First-principles data

BeCd3S4 (space group #121) | PET-OMat-S (machine-learned potential) | unit cell volume (16 atoms) 361.1 Å³
Ag2AsO6Ru (space group #1) | r²SCAN | unit cell volume (Z = 1) 124.0 Å³ | volume per atom 12.40 Å³
GaInN6Sc4 (space group #12) | PBE | unit cell volume 276.3 Å³ | number of formula units Z 2 | volume per atom 11.51 Å³
HfN2Ta (space group #164) | MACE-MPA-0 (machine-learned potential) | unit cell volume 45.56 Å³ | number of formula units Z 1
Ba2BiPO6 (space group Fm-3m) | MACE-MPA-0 (machine-learned potential) | unit cell volume 562.6 Å³ | number of atoms in the cell 40 | volume per atom 14.07 Å³
Bi7K2 (space group #164) | r²SCAN | unit cell volume 328.8 Å³ | number of formula units Z 1 | volume per atom 36.53 Å³
AlLu2O6Sc (space group #87) | CHGNet 0.3.0 (machine-learned potential) | unit cell volume 221.5 Å³ | number of atoms in the cell 20
GeMoSi (space group #123) | PET-OMat-S (machine-learned potential) | unit cell volume 86.59 Å³ | number of formula units Z 2
AsF6FeK (space group #5) | r2SCAN+U | unit cell volume 296.6 Å³ | number of formula units Z 2 | volume per atom 16.48 Å³
Ru2Cu3Al5 (space group P4/mmm) | PBE | unit cell volume 134.8 Å³ | number of atoms in the cell 10 | volume per atom 13.48 Å³
ordered Hg0.2Cd0.8Se (space group #82) | r2SCAN-L | unit cell volume 589.4 Å³ | number of atoms in the cell 20
C4H8N6O2 (space group P21/c) | r2SCAN+rVV10 | unit cell volume 664.0 Å³ | number of formula units Z 4 | volume per atom 8.300 Å³
AgCuF6 (space group #5) | PBEsol | unit cell volume (16 atoms) 193.3 Å³ | volume per atom 12.08 Å³
BaCdRu2 (space group #166) | HSE06 | unit cell volume (hexagonal axes, 12 atoms) 311.8 Å³
ordered Cs0.5Li0.5AuS (space group #67) | PBEsol | unit cell volume (24 atoms) 594.5 Å³ | volume per atom 24.77 Å³
CuNb12Sn3 (space group #47) | r²SCAN | unit cell volume (Z = 1) 290.4 Å³
Cu3LuS3 (space group #148) | r²SCAN | unit cell volume (hexagonal axes) 712.3 Å³ | number of atoms in the cell 42
ReS3SeW (space group #156) | PBE+D3(BJ) | unit cell volume (Z = 2) 211.8 Å³
K2MoO8PbW (space group #160) | PET-MAD-S 1.6 (machine-learned potential) | unit cell volume (hexagonal axes) 650.2 Å³ | number of formula units Z 3
ordered Ba0.5Sr0.5InAlTe4 (space group #89) | HSE06 | unit cell volume 513.4 Å³ | number of atoms in the cell 14 | volume per atom 36.67 Å³
CaMg2Te3 (space group Pnnm) | r2SCAN+rVV10 | unit cell volume 786.7 Å³ | number of formula units Z 4
AsH3MnO6 (space group #173) | r²SCAN | unit cell volume 195.6 Å³ | number of atoms in the cell 22 | volume per atom 8.890 Å³
BaGe2Pb (space group #12) | r²SCAN | unit cell volume (24 atoms) 684.6 Å³
Br6GaHgPa (space group #163) | r2SCAN+rVV10 | unit cell volume (18 atoms) 681.3 Å³
AgAuCa6 (space group #139) | PET-OMAD-S (machine-learned potential) | unit cell volume (Z = 2) 507.1 Å³
HfZr2S2Te3Se (space group Cm) | rVV10 | unit cell volume (Z = 2) 507.7 Å³
rubidium tribromoplumbate (RbPbBr3) (space group #62) | PBEsol | unit cell volume 693.4 Å³ | number of atoms in the cell 20 | volume per atom 34.67 Å³
K3Sb (space group P63/mmc) | PET-OMAD-S (machine-learned potential) | unit cell volume (Z = 2) 333.3 Å³
LiSr2AsO (space group P4/mmm) | r²SCAN | unit cell volume 106.1 Å³ | number of atoms in the cell 5
CoGaNbS4 (space group Pm) | r2SCAN+rVV10 | unit cell volume 267.7 Å³ | number of atoms in the cell 14 | volume per atom 19.12 Å³
zinc-blende Si0.5Sn0.5 | MS2 | unit cell volume (8 atoms) 216.6 Å³
CdMgS2 (space group #160) | MACE-MPA-0 (machine-learned potential) | unit cell volume (hexagonal axes) 296.5 Å³ | number of formula units Z 3 | volume per atom 24.70 Å³